Calculated properties

crystal  symmetry  system  functional  result
RaB₂S₄  I4  temperature: 300  Boltzmann equation in PBEsol  average lattice thermal conductivity at 300 K from the Boltzmann transport equation (PBEsol) 7.13 W/mK
CsCo2NbSe6  C2  temperature: 300  Boltzmann equation in PBEsol  average lattice thermal conductivity at 300 K from the Boltzmann transport equation (PBEsol) 1.16 W/mK; lowest directional κL at 300 K from the PBEsol phonon Boltzmann transport equation 0.36 W/mK; max/min anisotropy ratio of κ_lat at 300 K from Boltzmann transport calculations using the PBEsol functional 4.74; mean frequency-normalised phonon broadening at 300 K from Boltzmann transport with the PBEsol functional 2.4 %; fraction of lattice thermal conductivity due to wave-like tunneling at 300 K from the Boltzmann transport equation with PBEsol 8 %
NaZn₂ScS₄  P3̄m1  temperature: 300  Boltzmann equation in PBEsol  average lattice thermal conductivity at 300 K from the Boltzmann transport equation (PBEsol) 5.18 W/mK
RbIrSeS  P3m1  temperature: 300  Boltzmann equation in PBEsol  average lattice thermal conductivity at 300 K from the Boltzmann transport equation (PBEsol) 9.98 W/mK